tetragonal Rb2KZrOF5 (space group I4mm) | r2SCAN | heat of formation: -3.3 eV atom⁻¹
monoclinic Ca8Ge15RuO40 (space group Pm) | r²SCANh | heat of formation: -2.2 eV atom⁻¹
monoclinic NiRh2B2 (space group C2/c) | r2SCAN | heat of formation: -0.3 eV atom⁻¹
trigonal CaFePuO6 (space group P-31c) | r²SCAN+U | heat of formation: -2.5 eV atom⁻¹
monoclinic Cs2Li2UTe4 (space group C2/m) | r²SCAN+rVV10 | heat of formation: -1.3 eV atom⁻¹
triclinic Tl6RuF12 (space group P-1) | r2SCAN | heat of formation: -2.0 eV atom⁻¹
orthorhombic LaMnN2 (space group Pmmn) | r2SCAN | heat of formation: -1.1 eV atom⁻¹
trigonal LaSc3InN5 (space group P-3) | r2SCAN | heat of formation: -1.5 eV atom⁻¹